compound, space group, system, functional, result
ScIr4ZnGa2, "P4/mmm, no. 123", -, r²SCAN, absorption of a small sphere in water (400 to 700 nm) 11 μm²/μm³; absorption of a small sphere in water (700 to 1350 nm) 6.8 μm²/μm³
Sr3Bi2Te2S4, "R-3m, no. 166", absolute temperature 300 K, r2SCAN+rVV10, cubic forces at classical thermal displacements percent of harmonic 20; four phonon percent of heat carrying phonons scattering 10; tunnelling percent of conductivity 7
VZn2In, "P4/mmm, no. 123", -, r²SCAN, quadrupole coupling size (Zn) 9.51 MHz; highest NQR line (Zn) 2.69 MHz; field gradient Vzz (In) 10.8 ×10²¹ V/m²; field gradient's asymmetry (In) 0.00; quadrupole coupling size (In) 202 MHz; highest NQR line (In) 33.6 MHz
PbSnTe2, R3m, -, r2SCAN+rVV10, rms displacement along one axis at 298 K (Pb) 0.136 Å; rms displacement along one axis at 298 K (Sn) 0.134 Å; rms displacement along one axis at 298 K (Te) 0.125 Å
CsGaCdBr6, "P312, no. 149", -, GGA-PBEsol, bulk modulus 15 GPa
Rb2LuGaCl6, R-3, -, r²SCAN, energy of formation -2.12 eV per atom
BaCaGe, "Pnma, no. 62", -, r2SCAN shifted to the HSE06 gap, calculated onset above band gap 0.03 eV; onset of direct absorption at 10 per μm 1.34 eV; direct absorption at 589 nm 41 per μm; efficiency of an ideal solar cell 0.5 μm thick by direct absorption 21.5 %
La2CoGeN, P21/m, -, r²SCAN, shear modulus 36.4 GPa; Young's modulus 94.7 GPa; Poisson ratio 0.30; density 6.70 g/cm³; hydrostatic bulk modulus 79.0 GPa; universal anisotropy index 0.14
scheelite-type potassium periodate, -, hydrogen interstitial, r2SCAN with HSE06 band edges, unpaired electrons (charge +1) 0.00; unpaired electrons (charge 0) 1; unpaired electrons (charge -1) 0.00
LaPtIn3, "I4mm, no. 107", "biaxial ε∥ = -2%, (001) plane", GGA-PBEsol, lowest optical phonon at the zone centre (negative if imaginary) 42.40 cm⁻¹
Y3RhIr2In3, "P-62m, no. 189", -, r²SCAN, permittivity at 633 nm (ε1) 0.04; permittivity at 633 nm (ε2) 13
PdAg6, "R-3m, no. 166", -, r²SCAN, energy of formation -0.01 eV per atom